DFT results

Ga8As7Sb (space group Pm, no. 6), Fe dopant on a Ga site (site 3 of 8), 1 in every 16 substituted / DD-r²SCANH / net spin magnetic moment per cell: 3 μ_B / maximum spin magnetic moment on a single atom: 3.279 μ_B
Cd5HgS3Se3 (space group P3m1, no. 156), Mn dopant on a Cd site (site 1 of 5), 1 in every 15 substituted / N12 / net spin magnetic moment per cell: 4.999 μ_B / maximum spin magnetic moment on a single atom: 4.195 μ_B
CoPdNi2 (space group P-6m2, no. 187), Zn dopant on a Pd site, 1 in every 9 substituted / DFT-PBEsol (remark: doubtful) / net spin magnetic moment per cell: 29.21 μ_B
Tl5Te2Br (space group I4/mcm, no. 140), neutral Br vacancy, supercell size: 32 atoms / DSH (remark: doubtful) / net spin magnetic moment per cell: 0.000 μ_B / maximum spin magnetic moment on a single atom: 0.000 μ_B
AgCrP2S6 (space group P2/c), Hg substituting for Ag, 1 in 4 / r²SCAN+rVV10 (remark: not the ground state) / net spin magnetic moment per cell: 11 μ_B / maximum spin magnetic moment on a single atom: 2.743 μ_B
HfSnS4 (space group P-3m1, no. 164), Al dopant on a Sn site, 25% Al substitution / HSE06+D3(BJ) (remark: doubtful) / net spin magnetic moment per cell: 0.125 μ_B / maximum spin magnetic moment on a single atom: 0.045 μ_B
diaboleite (H4Pb2CuO4Cl2), S dopant on a Cl site (1-fold site), 1 in every 4 substituted / WC (remark: doubtful: the moment doesn't fit the electron count, so bands are partly filled on this k-mesh) / net spin magnetic moment per cell: 1.877 μ_B / maximum spin magnetic moment on a single atom: 0.666 μ_B
CaCrF5 (space group C2/c, no. 15), O dopant on a F site (site 2 of 3), 1 in every 20 substituted / r²SCAN+rVV10 / net spin magnetic moment per cell: 11 μ_B / maximum spin magnetic moment on a single atom: 2.519 μ_B
scandium orthovanadate (space group P2/c, no. 13), neutral vanadium vacancy, supercell size: 48 atoms / DFT-PBEsol / net spin magnetic moment per cell: 5 μ_B / maximum spin magnetic moment on a single atom: 1.073 μ_B
bixbyite lanthanum sesquioxide, Ta dopant on a La site (site 1 of 2), 1 in every 16 substituted / DFT-r2SCAN / net spin magnetic moment per cell: 1.926 μ_B / maximum spin magnetic moment on a single atom: 0.041 μ_B
hexagonal cadmium(II) telluride, Ta dopant on a Cd site, 1 in every 18 substituted / r²SCAN+D3(BJ)-ATM (remark: doubtful: the moment doesn't fit the electron count, so bands are partly filled on this k-mesh) / net spin magnetic moment per cell: 2.75 μ_B / maximum spin magnetic moment on a single atom: 1.605 μ_B
Bi2Sb4S4Te5, Sn dopant on a Bi site (next to 2 S and 4 Te) in a sheet, 1 in every 4 substituted / DFT (LDA) (remark: doubtful) / net spin magnetic moment per cell: 0.000 μ_B / maximum spin magnetic moment on a single atom: 0.000 μ_B
Be3ZnTe4 (space group P-43m, no. 215), Ga dopant on a Be site, 1 in every 12 substituted / DFT-PBEsol / net spin magnetic moment per cell: 0.926 μ_B / maximum spin magnetic moment on a single atom: 0.203 μ_B
Ga5AlN5As (space group P3, no. 143), neutral Ga vacancy (site 3 of 3), supercell size: 36 atoms / rMS-RPBEl (remark: doubtful: the cell isn't fully relaxed) / net spin magnetic moment per cell: 3.001 μ_B / maximum spin magnetic moment on a single atom: 0.440 μ_B
Ga7P5Sb2 (space group Cm, no. 8), Zn dopant on a Ga site (site 3 of 7), 1 in every 21 substituted / DFT-HSE06 (remark: doubtful: the run may have ended in a false, metastable or unconverged electronic or spin state) / net spin magnetic moment per cell: 0.000 μ_B / maximum spin magnetic moment on a single atom: 0.041 μ_B
SrBi2O4 (space group R-3m, no. 166), Sn dopant on a Bi site, 1 in every 8 substituted / r²SCAN+rVV10 (remark: doubtful: the moment doesn't fit the electron count, so bands are partly filled on this k-mesh) / net spin magnetic moment per cell: 0.556 μ_B / maximum spin magnetic moment on a single atom: 0.044 μ_B